DFT results

| compound | space group | theory | refractive index anisotropy (Δn) | refractive index n |
|---|---|---|---|---|
| chalcopyrite CuBSe2 | - | HSE06, of the electrons alone, at long wavelengths | 0.034 | 2.776 |
| Y2BeO4 | Pnma | r2SCAN, of the electrons alone, at long wavelengths | 0.033 | 1.875 |
| CuMnVO4 | Cmcm | HSE06, on the structure from r2SCAN+U, of the electrons alone, at long wavelengths | 0.243 | 2.247 |